Computed values

* Cu2InAlS4 (space group I-42m): DFT-r2SCAN vibrational entropy (50 K) 28.8 J/(mol K), vibrational entropy (100 K) 80.8 J/(mol K), vibrational entropy (200 K) 171.2 J/(mol K), vibrational entropy (298 K) 238.4 J/(mol K), vibrational entropy (600 K) 369.6 J/(mol K), vibrational entropy (1000 K) 469.6 J/(mol K)
* amorphous 90.1SiO2-9.9P2O5 (mol%): r2SCAN+rVV10 (remark: a learned potential made the glass) vibrational entropy at 300 K 1.71 k_B per atom, zero-point energy 105 meV/atom
* CaCuIrO5 (space group P1): DFT-r2SCAN vibrational entropy (50 K) 12.8 J/(mol K), vibrational entropy (100 K) 44.8 J/(mol K), vibrational entropy (200 K) 112.0 J/(mol K), vibrational entropy (298 K) 168.0 J/(mol K), vibrational entropy (600 K) 289.6 J/(mol K), vibrational entropy (1000 K) 387.2 J/(mol K)
* Ba6O3NF2 (space group C2/m): DFT-r2SCAN energy above hull 51 meV/atom, cohesive energy 4.80 eV/atom, states at Fermi level 0.20 per eV per atom, unenhanced Sommerfeld coefficient 5.5 mJ/(mol K²), density 5.88 g/cm³
* V4AlSn (space group Cmmm): DFT-r2SCAN cohesive energy 4.45 eV/atom, states at Fermi level 0.82 per eV per atom, unenhanced Sommerfeld coefficient 11.58 mJ/(mol K²), density 6.32 g/cm³, formation energy with spin-orbit coupling -0.198 eV/atom
* trigonal barium silicide (BaSi2): PET-OMAD-S (machine-learned potential) entropy at 298.15 K 96.81 J/(mol K)
* ScFeSi (space group P-62m), double counting: fixed, bands: pbesol, kelvin: 600: PBEsol+DMFT at 600 K with a fixed double counting magnetic ions' share of the states at the poorer edge of the gap by DMFT, taken as 0 if there is no gap or a wide band sets it 0.00 %, electronic heat capacity coefficient by DMFT 27.9 mJ/(mol K²)
* Ta3V3Ir2 (space group Pmm2): DFT-r2SCAN energy above hull 68 meV/atom, cohesive energy 7.00 eV/atom, states at Fermi level 0.47 per eV per atom, unenhanced Sommerfeld coefficient 8.88 mJ/(mol K²), density 14.61 g/cm³, formation energy with spin-orbit coupling -0.502 eV/atom
* Co2RhIr2 (space group P-3m1): DFT-r2SCAN energy above hull 45 meV/atom, cohesive energy 5.80 eV/atom, states at Fermi level 0.99 per eV per atom, unenhanced Sommerfeld coefficient 11.65 mJ/(mol K²), density 15.53 g/cm³, formation energy with spin-orbit coupling 0.018 eV/atom
* InAlO3 (space group Pnma): r2SCAN, harmonic, at constant volume harmonic heat capacity at 298 K by r2SCAN 90.0 J/(mol K)
* YCuAl4Ge2 (space group R-3m): DFT-r2SCAN energy above hull 0.0 meV/atom, cohesive energy 4.19 eV/atom, states at Fermi level 0.16 per eV per atom, unenhanced Sommerfeld coefficient 2.96 mJ/(mol K²), density 4.49 g/cm³
* ordered NbS1.25Se0.75 (space group P3m1): PBEsol+DMFT electronic heat capacity coefficient γ 9.219 mJ/(mol K²)